Calculated properties

Task: estimate the MS0 result for Rh2NiAl3 (space group P4/mmm).
Answer: density of states N(E) averaged over approximately E_F ± 0.4 eV 0.357 states/eV per atom

Q: What does SOGGA give for HfRuGe (space group Pnma)?
A: The density of states N(E) averaged over approximately E_F ± 0.4 eV is 0.440 states/eV per atom.

Q: What does SCAN give for MnCr6Ga6 (space group Immm) (remark: doubtful)?
A: The density of states N(E) averaged over approximately E_F ± 0.4 eV is 0.544 states/eV per atom, the spin polarization near E_F is 1.60 % and the maximum local spin moment is 3.966 Bohr magnetons.

Task: estimate the AM05 result for Cu2AuS2 (space group I4/mmm).
Answer: density of states N(E) averaged over approximately E_F ± 0.4 eV 0.197 states/eV per atom

Q: What does HISS give for CoPt2W (space group Cmmm)?
A: The density of states N(E) averaged over approximately E_F ± 0.4 eV is 0.279 states/eV per atom, the spin polarization near E_F is 1.24 % and the maximum local spin moment is 2.504 Bohr magnetons.

Task: estimate the HSE result for ordered HgSn2Se2.5Te0.5 (space group P3m1).
Answer: density of states N(E) averaged over approximately E_F ± 0.4 eV 0.212 states/eV per atom

Q: What does v2-sregTM give for Zr2VTa (space group R-3m) (remark: not the ground state)?
A: The density of states N(E) averaged over approximately E_F ± 0.4 eV is 1.518 states/eV per atom and the maximum local spin moment is 1.723 Bohr magnetons.

Task: estimate the GGA-PBEsol result for Ge substituting for In in InRh3 (space group I4/mmm) (1 of 8 replaced).
Answer: density of states N(E) averaged over approximately E_F ± 0.4 eV 1.022 states/eV per atom

Q: What does HSE give for Ta substituting for Mo in MoV7 (space group R-3m) (1 of 4 replaced) (remark: doubtful: it relaxed to a cell whose proportions differ from the given one's by over 8%)?
A: The density of states N(E) averaged over approximately E_F ± 0.4 eV is 1.000 states/eV per atom.

Task: estimate the rev-vdW-DF2 result for In4Y3Sr (space group P4/mmm).
Answer: density of states N(E) averaged over approximately E_F ± 0.4 eV 0.623 states/eV per atom

Task: estimate the HSE result for neutral interstitial C in Tc2P3 (space group C2/m) (30-atom supercell).
Answer: density of states N(E) averaged over approximately E_F ± 0.4 eV 0.167 states/eV per atom

Q: What does HSEsol give for a neutral Ta-on-Mo antisite defect in MoNbTaP3 (space group Amm2) (30-atom supercell)?
A: The density of states N(E) averaged over approximately E_F ± 0.4 eV is 0.243 states/eV per atom.

Task: estimate the rVV10 result for Nb3Si2 (space group P4/mbm).
Answer: density of states N(E) averaged over approximately E_F ± 0.4 eV 0.594 states/eV per atom

Q: What does BEEF-vdW give for Cu substituting for Pt in orthorhombic platinum silicide (space group Pnma) (with 25% copper)?
A: The density of states N(E) averaged over approximately E_F ± 0.4 eV is 0.300 states/eV per atom.

Q: What does r2SCAN+SOC give for ordered ZrPtGa0.5Al0.5 (space group P-6m2)?
A: The density of states N(E) averaged over approximately E_F ± 0.4 eV is 0.630 states/eV per atom.

Task: estimate the LDA result for Ca2Zn4B4ON (space group Cmmm).
Answer: density of states N(E) averaged over approximately E_F ± 0.4 eV 0.235 states/eV per atom

Task: estimate the r2SCAN+SOC result for S substituting for C in AgRuY2C (space group P4/mmm) (1 of 6 replaced).
Answer: density of states N(E) averaged over approximately E_F ± 0.4 eV 0.408 states/eV per atom

Task: estimate the r²SCAN result for RbRaF6 (space group P3) (remark: doubtful: the cells may differ in a second way, such as a distortion that only some of them made, so their differences needn't come from the stated change).
Answer: density of states N(E) averaged over approximately E_F ± 0.4 eV 0.374 states/eV per atom

Q: What does r²SCAN give for WV2MoSe8 (space group Cm) (-2.4% biaxial strain in the (100) plane)?
A: The density of states N(E) averaged over approximately E_F ± 0.4 eV is 0.382 states/eV per atom.

Task: estimate the optB88-vdW result for Mo3Ta5 (space group Pmm2).
Answer: density of states N(E) averaged over approximately E_F ± 0.4 eV 0.875 states/eV per atom

Q: What does HSE12s give for Sb substituting for Ge (next to 2 Ni and 1 Pt) in Zr2PtNiGe4 (space group Pm) (1 in 16)?
A: The density of states N(E) averaged over approximately E_F ± 0.4 eV is 0.407 states/eV per atom.

Task: estimate the GGA-PBEsol result for Ga substituting for Ge (next to 4 Si) in Sn3Ge2Si7 (space group Cm) (1 in 6).
Answer: density of states N(E) averaged over approximately E_F ± 0.4 eV 0.094 states/eV per atom

Q: What does OFR2 give for Pb substituting for Mo (14-fold site) in Cr3Mo4 (space group Cmmm) (1 of 16 replaced)?
A: The density of states N(E) averaged over approximately E_F ± 0.4 eV is 0.938 states/eV per atom.

Task: estimate the r²SCAN result for the (001) surface of SrRh2As2 (space group P21/c) (12.6 Å film).
Answer: density of states N(E) averaged over approximately E_F ± 0.4 eV 0.372 states/eV per atom